Task: estimate the rVV10 result for Hf₂VSe₄Te₂ in P3m1.
Answer: B0 33 GPa

Task: estimate the r²SCAN result for Na₅CuO₂S in P4/mmm.
Answer: B0 42 GPa

Task: estimate the PBEsol result for SrAu2Ga in R-3m.
Answer: B0 62 GPa

Task: estimate the r²SCAN result for MgSnO₂F₂ in Pca2₁.
Answer: B0 128 GPa

Task: estimate the r2SCAN+rVV10 result for Sn₅Te₇ in P-3m1.
Answer: B0 34 GPa

Q: What does HSE12 give for RbNa₂Sc₃S₆ in Cm?
A: The B0 is 53 GPa.

Q: What does r²SCAN give for α-V₃S?
A: The B0 is 213 GPa.

Q: What does r2SCAN+rVV10 give for Ca4TeSe3 in R-3m?
A: The B0 is 50 GPa.

Q: What does PET-OMat-S (machine-learned potential) give for Hf₃Te₂Se in R32?
A: The B0 is 117 GPa.

Task: estimate the r²SCAN result for Ca₃RuGa₃ in C2/m.
Answer: B0 48 GPa

Task: estimate the r²SCAN result for Hf2IrAl3 in P63/mmc.
Answer: B0 162 GPa

Task: estimate the r²SCAN result for W₅B₂₁ in P6₃/m.
Answer: B0 294 GPa

Q: What does PBEsol give for NbPt in P4/nmm (in the NbCu lattice)?
A: The B0 is 360 GPa.

Task: estimate the r²SCAN result for scheelite-type KReO₄.
Answer: B0 25 GPa
Measurements on it find a bulk modulus of 18 GPa.

Q: What does r²SCAN give for Th₂CN in P4/mmm?
A: The B0 is 161 GPa.

Task: estimate the r²SCAN result for RbOs₂O₆ in Fd-3m.
Answer: B0 137 GPa